tetragonal TiCoPd2 in No. 123 by DFT (r2SCAN) → EFG Vzz (Ti) -0.39 ×10²¹ V/m², titanium electric field gradient (EFG) asymmetry parameter 0.00, absolute value of the nuclear quadrupole coupling constant of titanium 2.34 MHz, highest ν_NQR(Ti) 0.502 MHz, EFG Vzz (Co) -1.16 ×10²¹ V/m², cobalt electric field gradient (EFG) asymmetry parameter 0.00
trigonal K3Cu2PdBr9 in No. 164 by r2SCAN+U+rVV10 → EFG Vzz (Cu) 0.58 ×10²¹ V/m², copper electric field gradient (EFG) asymmetry parameter 0.00, absolute value of the nuclear quadrupole coupling constant of copper 3.09 MHz, highest ν_NQR(Cu) 1.54 MHz
cubic Mo6RuGa in No. 200 by DFT (r2SCAN) → EFG Vzz (Mo) -6.41 ×10²¹ V/m², molybdenum electric field gradient (EFG) asymmetry parameter 0.71, absolute value of the nuclear quadrupole coupling constant of molybdenum 3.41 MHz, highest ν_NQR(Mo) 0.945 MHz, EFG Vzz (Ru) 0.00 ×10²¹ V/m², EFG Vzz (Ga) 0.00 ×10²¹ V/m²
CaAg4Ga2 in R-3m by DFT (r2SCAN) → EFG Vzz (Ca) -1.04 ×10²¹ V/m², calcium electric field gradient (EFG) asymmetry parameter 0.00, absolute value of the nuclear quadrupole coupling constant of calcium 1.03 MHz, highest ν_NQR(Ca) 0.220 MHz, EFG Vzz (Ga) 4.91 ×10²¹ V/m², gallium electric field gradient (EFG) asymmetry parameter 0.00
tetragonal Sc2FeCu in No. 123 by DFT (r2SCAN) → EFG Vzz (Sc) -0.04 ×10²¹ V/m², scandium electric field gradient (EFG) asymmetry parameter 0.00, absolute value of the nuclear quadrupole coupling constant of scandium 0.220 MHz, highest ν_NQR(Sc) 0.047 MHz, EFG Vzz (Fe) -3.94 ×10²¹ V/m², iron electric field gradient (EFG) asymmetry parameter 0.00
tetragonal SrCa2LaPd in No. 123 by DFT (r2SCAN) → EFG Vzz (Pd) 17.6 ×10²¹ V/m², palladium electric field gradient (EFG) asymmetry parameter 0.00, absolute value of the nuclear quadrupole coupling constant of palladium 281 MHz, highest ν_NQR(Pd) 84.2 MHz
ScAg2Zn9 in R-3m by DFT (r2SCAN) → EFG Vzz (Sc) 1.72 ×10²¹ V/m², scandium electric field gradient (EFG) asymmetry parameter 0.00, absolute value of the nuclear quadrupole coupling constant of scandium 9.13 MHz, highest ν_NQR(Sc) 1.96 MHz, EFG Vzz (Ag) 0.91 ×10²¹ V/m², silver electric field gradient (EFG) asymmetry parameter 0.00
SrIn2Se2S2 in Cccm by r2SCAN+rVV10 → EFG Vzz (Sr) 2.25 ×10²¹ V/m², strontium electric field gradient (EFG) asymmetry parameter 0.50, absolute value of the nuclear quadrupole coupling constant of strontium 16.6 MHz, highest ν_NQR(Sr) 2.71 MHz, EFG Vzz (In) -9.10 ×10²¹ V/m², indium electric field gradient (EFG) asymmetry parameter 0.45
PbTi(PO4)2 in C2/c by DFT (r2SCAN) → EFG Vzz (Pb) 7.27 ×10²¹ V/m², lead electric field gradient (EFG) asymmetry parameter 0.74, EFG Vzz (Ti) -4.47 ×10²¹ V/m², titanium electric field gradient (EFG) asymmetry parameter 0.15, absolute value of the nuclear quadrupole coupling constant of titanium 26.7 MHz, highest ν_NQR(Ti) 5.71 MHz
monoclinic Ca3In2Sn4 in No. 12 by DFT (r2SCAN) → EFG Vzz (In) 7.34 ×10²¹ V/m², indium electric field gradient (EFG) asymmetry parameter 0.56, absolute value of the nuclear quadrupole coupling constant of indium 137 MHz, highest ν_NQR(In) 22.2 MHz
ScAuAl4Ge2 in R-3m by DFT (r2SCAN) → EFG Vzz (Sc) 0.06 ×10²¹ V/m², scandium electric field gradient (EFG) asymmetry parameter 0.00, absolute value of the nuclear quadrupole coupling constant of scandium 0.330 MHz, highest ν_NQR(Sc) 0.071 MHz, EFG Vzz (Ge) -1.93 ×10²¹ V/m², germanium electric field gradient (EFG) asymmetry parameter 0.00
Y4GaGeTe2 in P2/m by r2SCAN+rVV10 → EFG Vzz (Ga) -7.26 ×10²¹ V/m², gallium electric field gradient (EFG) asymmetry parameter 0.87, absolute value of the nuclear quadrupole coupling constant of gallium 30.0 MHz, highest ν_NQR(Ga) 16.8 MHz, EFG Vzz (Ge) 3.27 ×10²¹ V/m², germanium electric field gradient (EFG) asymmetry parameter 0.26
Au10ZnIn6 in C2/m by DFT (r2SCAN) → EFG Vzz (Zn) 8.25 ×10²¹ V/m², zinc electric field gradient (EFG) asymmetry parameter 0.75, absolute value of the nuclear quadrupole coupling constant of zinc 24.3 MHz, highest ν_NQR(Zn) 6.71 MHz
tetragonal Rb2YbMgSb2 in No. 115 by r2SCAN+rVV10 → EFG Vzz (Rb) -0.89 ×10²¹ V/m², rubidium electric field gradient (EFG) asymmetry parameter 0.13, absolute value of the nuclear quadrupole coupling constant of rubidium 2.88 MHz, highest ν_NQR(Rb) 1.45 MHz, EFG Vzz (Mg) 0.77 ×10²¹ V/m², magnesium electric field gradient (EFG) asymmetry parameter 0.00
trigonal Na2AcCrH8 in No. 164 by DFT (r2SCAN) → EFG Vzz (Na) -0.21 ×10²¹ V/m², sodium electric field gradient (EFG) asymmetry parameter 0.06, absolute value of the nuclear quadrupole coupling constant of sodium 0.537 MHz, highest ν_NQR(Na) 0.268 MHz, EFG Vzz (Ac) -22.9 ×10²¹ V/m², actinium electric field gradient (EFG) asymmetry parameter 0.00
hexagonal ZrPdGa in No. 187 by DFT (r2SCAN) → EFG Vzz (Pd) 10.0 ×10²¹ V/m², absolute value of the nuclear quadrupole coupling constant of palladium 160 MHz, highest ν_NQR(Pd) 48.0 MHz, EFG Vzz (Ga) 10.8 ×10²¹ V/m²
C17H12FN3OS2 in P-1 by r2SCAN+rVV10 → EFG Vzz (O) -14.1 ×10²¹ V/m², oxygen electric field gradient (EFG) asymmetry parameter 0.15, absolute value of the nuclear quadrupole coupling constant of oxygen 8.75 MHz, highest ν_NQR(O) 2.61 MHz, EFG Vzz (F) 27.1 ×10²¹ V/m², fluorine electric field gradient (EFG) asymmetry parameter 0.19
tetragonal La8Ge5Te in No. 82 by DFT (r2SCAN) → EFG Vzz (Te) 6.35 ×10²¹ V/m², tellurium electric field gradient (EFG) asymmetry parameter 0.00
monoclinic Sn3AsTeSe in No. 11 by r2SCAN+rVV10 → EFG Vzz (Se) 5.70 ×10²¹ V/m², selenium electric field gradient (EFG) asymmetry parameter 0.52
monoclinic C7H5AgN2 in No. 14 by r2SCAN+rVV10 → EFG Vzz (Ag) -26.6 ×10²¹ V/m², silver electric field gradient (EFG) asymmetry parameter 0.06
thiospinel iron thioindate by DFT (r2SCAN) → EFG Vzz (Fe) 16.7 ×10²¹ V/m², iron electric field gradient (EFG) asymmetry parameter 0.00, EFG Vzz (In) 2.03 ×10²¹ V/m², indium electric field gradient (EFG) asymmetry parameter 0.16, absolute value of the nuclear quadrupole coupling constant of indium 37.9 MHz, highest ν_NQR(In) 6.30 MHz
HfCuAl in Imma by DFT (r2SCAN) → EFG Vzz (Hf) -1.92 ×10²¹ V/m², hafnium electric field gradient (EFG) asymmetry parameter 0.35, absolute value of the nuclear quadrupole coupling constant of hafnium 157 MHz, highest ν_NQR(Hf) 33.1 MHz, EFG Vzz (Cu) 2.53 ×10²¹ V/m², copper electric field gradient (EFG) asymmetry parameter 0.83
tetragonal WCr8 in No. 139 by DFT (r2SCAN) → EFG Vzz (W) -10.9 ×10²¹ V/m², tungsten electric field gradient (EFG) asymmetry parameter 0.00
tetragonal Ba2Ir3AgSn4 in No. 115 by DFT (r2SCAN) → EFG Vzz (Ba) 4.03 ×10²¹ V/m², barium electric field gradient (EFG) asymmetry parameter 0.70, absolute value of the nuclear quadrupole coupling constant of barium 23.0 MHz, highest ν_NQR(Ba) 12.4 MHz, EFG Vzz (Ag) 7.23 ×10²¹ V/m², silver electric field gradient (EFG) asymmetry parameter 0.00
orthorhombic Cs2Ni3Se4 in No. 69 by r2SCAN+rVV10 → EFG Vzz (Cs) -5.80 ×10²¹ V/m², cesium electric field gradient (EFG) asymmetry parameter 0.43, absolute value of the nuclear quadrupole coupling constant of cesium 0.481 MHz, highest ν_NQR(Cs) 0.101 MHz, EFG Vzz (Se) -2.64 ×10²¹ V/m², selenium electric field gradient (EFG) asymmetry parameter 0.30
tetragonal CaPd2SiAs in No. 107 by DFT (r2SCAN) → EFG Vzz (Ca) -0.18 ×10²¹ V/m², calcium electric field gradient (EFG) asymmetry parameter 0.00, absolute value of the nuclear quadrupole coupling constant of calcium 0.173 MHz, highest ν_NQR(Ca) 0.037 MHz, EFG Vzz (Si) 1.33 ×10²¹ V/m², silicon electric field gradient (EFG) asymmetry parameter 0.00
monoclinic CaScF5 in No. 15 by DFT (r2SCAN) → EFG Vzz (Ca) -3.28 ×10²¹ V/m², calcium electric field gradient (EFG) asymmetry parameter 0.28, absolute value of the nuclear quadrupole coupling constant of calcium 3.24 MHz, highest ν_NQR(Ca) 0.688 MHz, EFG Vzz (Sc) 4.36 ×10²¹ V/m², scandium electric field gradient (EFG) asymmetry parameter 0.70
SrPdPtSn in R3m by DFT (r2SCAN) → EFG Vzz (Sr) -7.56 ×10²¹ V/m², strontium electric field gradient (EFG) asymmetry parameter 0.00, absolute value of the nuclear quadrupole coupling constant of strontium 55.7 MHz, highest ν_NQR(Sr) 9.29 MHz, EFG Vzz (Pd) 9.16 ×10²¹ V/m², palladium electric field gradient (EFG) asymmetry parameter 0.00
trigonal CaFePuO6 in No. 163 by r2SCAN+U → EFG Vzz (Ca) -0.72 ×10²¹ V/m², calcium electric field gradient (EFG) asymmetry parameter 0.00, absolute value of the nuclear quadrupole coupling constant of calcium 0.714 MHz, highest ν_NQR(Ca) 0.153 MHz, EFG Vzz (Fe) 2.16 ×10²¹ V/m², iron electric field gradient (EFG) asymmetry parameter 0.00
orthorhombic Er3Cu4Ge4 in No. 71 by DFT (r2SCAN) → EFG Vzz (Cu) -1.72 ×10²¹ V/m², copper electric field gradient (EFG) asymmetry parameter 0.73, absolute value of the nuclear quadrupole coupling constant of copper 9.15 MHz, highest ν_NQR(Cu) 4.97 MHz
monoclinic Cs3VO2(SO4)2 in No. 13 by DFT (r2SCAN) → EFG Vzz (V) 5.21 ×10²¹ V/m², vanadium electric field gradient (EFG) asymmetry parameter 0.69, absolute value of the nuclear quadrupole coupling constant of vanadium 6.55 MHz, highest ν_NQR(V) 1.33 MHz
orthorhombic Gd2Rh2Cd in No. 71 by DFT (r2SCAN) → EFG Vzz (Cd) 17.7 ×10²¹ V/m², cadmium electric field gradient (EFG) asymmetry parameter 0.50